Calculated properties

| Formula | Space group | System | observed | Theory | Remark | Result |
|---|---|---|---|---|---|---|
| Hg6S2SeTe3 | P3m1 | - | - | PBEsol | - | formation enthalpy -0.14 eV/atom |
| TaNb2O6 | P-42_1m | (100) slab | - | r2SCAN | - | r²SCAN ΔE_ads(H) -0.41 eV |
| Te4O9 | R-3 | - | - | r²SCAN+rVV10 and r²SCAN | - | Fröhlich coupling constant α for electrons 2.50; Eb (electron polaron) 155 meV; m*_pol (electron) 1.8 mₑ; average LO phonon energy 61 meV |
| P6_3/mmc C (0001) grown on P-3c1 Mg4Nb2O9 (0001) | - | - | - | r²SCAN+rVV10 | - | shortest interfacial contact distance 2.71 angstrom; interfacial dipole energy -0.434 eV |
| SbAs | P2/m | - | SbAs (hexagonal, R-3m): density 6 g/cm³ (298 K) | r²SCAN+rVV10 | - | ρ 6.08 g/cm^3; cohesive energy Ec 2.90 eV/atom; electronic density of states at the Fermi level N(EF) 0.119 per eV per atom |
| BaAs2O6 | C2/c | nitrogen on the oxygen site, 8f site, fractional coordinates 0.18, 0.38, 0.04 | - | r²SCAN with HSE06 band edges | - | number of unpaired electrons per defect of charge +3 0.00; number of unpaired electrons per defect of charge +2 1; number of unpaired electrons per defect of charge +1 0.00; number of unpaired electrons per defect of charge 0 1; number of unpaired electrons per defect of charge -1 0.00 |
| KTiS2 | R3m | - | - | r2SCAN | - | bulk/shear modulus ratio 1.58; vl 6.00 km/s; transverse wave speed cT 3.51 km/s; mean sound velocity vm 3.90 km/s; Debye characteristic temperature 420 K; amorphous limit of the lattice thermal conductivity 0.95 W/m-K |
| Zn2BeWN4 | Pmn21 | - | - | r2SCAN | - | mean Zn Bader volume 10.3 Å3; mean Be Bader volume 1.6 Å3; mean W Bader volume 11.3 Å3; mean N Bader volume 13.6 Å3 |
| Mn2Ni9As | P4/mmm | - | - | r2SCAN | - | logarithmic volume derivative of the magnetic moment 0.75; hydrostatic bulk modulus 189 GPa |
| Fe2Co | I4/mmm | (001) slab | - | r2SCAN | - | workfunction 3.85 eV |
| ZnGa2Ge3Te2 | C2 | (011) slab | - | r2SCAN | - | surface energy γ 0.55 J m-2 |
| amorphous Ta51Si34Hf15 oxide | - | - | - | r²SCAN+rVV10 | a learned potential made the glass | mean Z*_Hf 4.88 e; mean Z*_O -2.18 e; mean Z*_Si 3.75 e; mean Z*_Ta 5.67 e |
| TlPdUSe3 | Cmcm | - | - | r²SCAN+rVV10 | - | size of the spin moment per uranium atom with spin-orbit interaction included 1.50 Bohr magnetons |
| Pd9Zn2Bi | P4/mmm | - | - | r2SCAN | - | real permittivity ε′ at 633 nm -9.1; imaginary dielectric function ε2(633 nm) 27 |
| Li2Ca4Si4O13 | P-1 | - | - | r2SCAN | - | B0 86 GPa |
| Pnma Ni3B (001) grown on I4/mmm Ba2ZrS4 (001) | - | - | - | r²SCAN+rVV10 | this method failed a lab check: work of separation | work of separation per unit area 1.63 J m-2 |
| Dy2VO5 | P2_1/c | - | - | r²SCAN+U | - | mean Dy Bader volume 13.3 Å3; mean V Bader volume 8.8 Å3; mean O Bader volume 14.4 Å3 |
| Zr2PdAg3In2 | P-4m2 | - | - | PBEsol | - | B0 129 GPa |
| itsiite (Ba2CaSi4B2O14) | - | p-type carriers | - | HSE06 + spin-orbit coupling | The holes are so heavy that they may hop rather than move in bands, which the calculation assumes | S (300 K, doping 1e+18 cm⁻³) 782 μV/K; S (300 K, doping 1e+19 cm⁻³) 584 μV/K; S (300 K, doping 1e+20 cm⁻³) 386 μV/K; S (300 K, doping 1e+21 cm⁻³) 199 μV/K |
| Sn2SbO6 | C2 | - | - | r²SCAN+rVV10 | - | volume per atom 12.3 A^3/atom |
| CuMn2(AsO4)2 | P-1 | - | - | r²SCAN+U | - | B0 70 GPa |
| TmPdIn | P-62m | - | - | r2SCAN | - | electrical resistivity at 300 K 45.0 μΩ·cm |
| La2Ta2O7F2 | C2/m | at 600 K | - | r2SCAN | - | median group velocity of heat-carrying phonons along the direction of lowest thermal conductivity 1.7 km/s; median phonon lifetime (heat-carrying modes, minimum-κ direction) 5.2 ps |
| Ra2NiPoO6 | R-3m | - | - | r²SCAN+U | - | Ni–O nearest-neighbor distance 2.04 angstrom; Po–O nearest-neighbor distance 2.04 angstrom; Ra–O nearest-neighbor distance 2.90 angstrom |